Crystal & Space group & Case & Functional & Remark & Result \\
\hline
Zr$_3$Te & - & thin film exposing the (110) face, thickness ~10 Å, Se replacing the outermost Te atoms & DFT-HSE06 & - & workfunction 3.58 eV \\
LaYMg$_6$ & P-6m2 & - & DFT-r2SCAN & - & number of electrons in occupied 5d states per La atom 3.4; lanthanum 5d band centre (filled states only, Fermi level at zero) -1.09 eV; number of electrons in occupied 4f states per La atom 0.1; lanthanum 4f band centre (filled states only, Fermi level at zero) -0.67 eV; number of electrons in occupied 4d states per Y atom 2.8; yttrium 4d band centre (filled states only, Fermi level at zero) -0.97 eV \\
LaPdZn$_2$ & Cmcm & - & DFT-r2SCAN & - & enthalpy of formation -0.62 eV atom⁻¹ \\
ScSbSe$_3$ & R3m & - & r²SCAN with spin–orbit coupling & The undoped crystal's own electrons and holes change the coefficient by 10 μV/K or more up to 10¹⁸ per cm³ at 900 K, and the second set's often at heavier doping and lower temperature too. Those values hang on the gap, and on giving electrons and holes the same relaxation time. r2SCAN usually makes a gap too narrow. HSE06 gives these bands a gap of 0.98 eV & Seebeck coefficient S (undoped, DOS scattering, 600 K) 198 uV/K; Seebeck coefficient S (undoped, DOS scattering, 900 K) 209 uV/K \\
CrTeBr & P3m1 & - & r²SCAN+rVV10 & - & mean Bader basin volume V$_{Bader}$ of Cr 11.7 Å3; mean Bader basin volume V$_{Bader}$ of Te 36.3 Å3; mean Bader basin volume V$_{Bader}$ of Br 31.7 Å3 \\
Zr3NbAl2C2 & P3m1 & - & DFT-r2SCAN & - & bulk elastic modulus 142 GPa \\
Hf3TiRu4 & Pmmm & - & DFT-r2SCAN & - & ratio of absorption cross-section to particle volume for a small sphere suspended in water at wavelengths of 400 to 700 nm 9.5 μm²/μm³; ratio of absorption cross-section to particle volume for a small sphere suspended in water at wavelengths of 700 to 1350 nm 4.1 μm²/μm³ \\
TiNbCo$_5$Pt & Pmm2 & - & HSEsol & - & N(E) within ~0.2 eV of E$_F$ 0.361 states/eV per atom \\